First-principles data

## NbRuTe in R-3m
r2SCAN+rVV10 results
stiffness coefficient c<sub>11</sub>: 182 GPa
stiffness coefficient c<sub>12</sub>: 59.6 GPa
stiffness coefficient c<sub>13</sub>: 27.4 GPa
stiffness coefficient c<sub>33</sub>: 46.5 GPa
stiffness coefficient c<sub>44</sub>: 11.9 GPa
stiffness coefficient c<sub>14</sub>: 5.4 GPa